Simulation summary

At the HSE06 level, CeYH2Br4 (space group #187) shows a computed minimum direct band gap of 3.96 eV. At the HSE06 level, Ga on Mg's site next to interstitial H in MgO (space group Fm-3m) shows a binding energy of the complex for Fermi level at the valence band maximum (positive if bound) of -0.34 eV, a binding energy of the complex for Fermi level in the middle of the gap (positive if bound) of -0.34 eV, a binding energy of the complex for Fermi level at the conduction band minimum (positive if bound) of 0.03 eV and a binding energy of the complex for neutral defects (positive if bound) of 2.87 eV. According to r²SCAN, SnHgS2 (space group #156) (uniaxial strain ε = +1% along [11-20]) (remark: doubtful: it relaxed to a cell whose proportions differ from the given one's by over 8%) has a V/N of 28 Å3/atom. At the r²SCAN level, ScHfS3 (space group #11) shows a bulk modulus of 65 GPa. At the mBEEF level, BaMgAuZn (11-20) (space group #160) (7.0 Å thick layer) shows a work function of 3.1 eV. According to r²SCAN, V4Ge2C (space group Pbam) has a number of electrons in occupied 2p states per C atom of 3.3 and a normalized first moment of the occupied C 2p projected density of states about E_F of -4.44 eV. According to r2SCAN+rVV10, Zr2NbSe6 (space group C2/m) has a 11 component of the elastic stiffness tensor in Voigt notation of 41.9 GPa, a 12 component of the elastic stiffness tensor in Voigt notation of 17.6 GPa, a 13 component of the elastic stiffness tensor in Voigt notation of 39.5 GPa, a 22 component of the elastic stiffness tensor in Voigt notation of 122 GPa, a 23 component of the elastic stiffness tensor in Voigt notation of 17.5 GPa and a 33 component of the elastic stiffness tensor in Voigt notation of 58.8 GPa. At the r2SCAN+rVV10 level, molybdenum disulfide (MoS2) (space group #166) shows a density of electronic states g(E) within roughly 0.4 eV on either side of the Fermi level of 0.439 states/eV per atom and a Γ-point frequency of the computational cell's topmost phonon branch of 405.0 cm-1. At the r2SCAN+rVV10 level, As2Te2Se (space group P21/c) shows a V/N of 29 Å3/atom. At the r2SCAN + SOC level, MnIn2TiO6 (space group R3) shows a magneto-crystalline anisotropy energy density K_MCA of -0.026 MJ/m³, a magnetic anisotropy energy (MAE) of -0.019 meV per magnetic atom and a magnetization due to electron spin of 0.49 T. According to r²SCAN, Sc2CoAg (space group #123) has a maximum spin moment within an atomic sphere of 1.39 Bohr magnetons. According to r²SCAN, SrPd4As2 (space group #65) has an EFG V_zz (Sr) of -3.80 ×10²¹ V/m², an electric field gradient asymmetry η at the strontium nucleus of 0.10, a Sr quadrupolar coupling constant C_Q (absolute value) of 28.0 MHz, a highest NQR transition frequency for Sr of 4.66 MHz, an EFG V_zz (As) of 15.3 ×10²¹ V/m² and an electric field gradient asymmetry η at the arsenic nucleus of 0.17. According to r²SCAN, CaZr2Pt2 (space group #139) has an average interband contribution to Im(ε) in the 800–2500 nm range of 28. At the r2SCAN + SOC level, VCr4Ir5 (space group P4/mmm) shows a local orbital moment on V for spin quantisation along the a axis of -0.007 Bohr magnetons. According to r²SCAN, Mg3Ta2O8 (space group #15) has an average partial charge on magnesium by Bader partitioning of 1.76 e, an average partial charge on tantalum by Bader partitioning of 3.03 e and an average partial charge on oxygen by Bader partitioning of -1.42 e. According to r²SCAN, Al2Sn(BO3)2F2 (space group I41/amd) has an averaged Al self-IFC of 355 N/m, an averaged Sn self-IFC of 163 N/m, an averaged B self-IFC of 668 N/m, an averaged O self-IFC of 390 N/m and an averaged F self-IFC of 169 N/m. According to r2SCAN with HSE06 band edges, a missing Si atom in Ag2HgSiS4 (space group #121) (at the defect's most favorable μ limit) has a formation energy (charge +4, Fermi level at VBM) of 1.50 eV, a formation energy (charge +3, Fermi level at VBM) of 0.91 eV, a formation energy (charge +2, Fermi level at VBM) of 0.63 eV, a formation energy (charge +1, Fermi level at VBM) of 1.73 eV, a formation energy (charge 0, Fermi level at VBM) of 2.08 eV and a formation energy (charge -1, Fermi level at VBM) of 3.14 eV. According to r²SCAN, Zr8Mn (space group #139) has a net spin moment of 0.4 μB per atom. According to PET-OMAD-S (machine-learned potential), B4P2BiSb (space group #156) has a Voigt–Reuss–Hill shear modulus of 83.02 GPa, an isotropic Young's modulus in the Voigt–Reuss–Hill (VRH) scheme of 202.8 GPa, an elastic stiffness c11 of 239.1 GPa, an elastic stiffness c12 of 71.14 GPa, an elastic stiffness c13 of 43.35 GPa and an elastic stiffness c33 of 298.9 GPa. According to HSE06, C7H13N3O3 (space group P-1) has a computed minimum direct band gap of 6.32 eV and a computed band gap including spin-orbit coupling of 6.29 eV. According to r²SCAN, NiPt3Ge2 (space group #72) has an unscreened Drude plasma frequency ħω_p of 3.01 eV, an unscreened plasma energy (minimum over polarisation directions) of 2.59 eV, a lowest plasmon frequency of 16.80 eV, a −Re(ε)/Im(ε) at a wavelength of 633 nm of 0.03, a solar energy absorption of an opaque layer of 43 % and a luminous transmittance of a 10 nm thick film of 26 %. According to r²SCAN, W5Si3/Si(111), with Mo segregated at the interface has an energy per unit interface area of 1.16 J/m². According to r²SCAN, SrCaZnP2 (space group #36) has a Frohlich constant for electrons of 0.991, an electron polaron binding energy of 34 meV, a polaron effective mass m*_p (electron) of 0.66 m_0, a hole polaron coupling constant (Froehlich alpha) of 0.882, a binding energy of the hole polaron of 30 meV and a hole polaron effective mass of 0.47 m_0. According to BLYP, 3R-copper aluminum oxide has a computed minimum direct band gap of 2.77 eV.